Simulation summary

tetragonal CaAuAgGe2 (space group I-4m2) | HISS+SOC | volume of the conventional unit cell (Z = 2): 202.3 Å³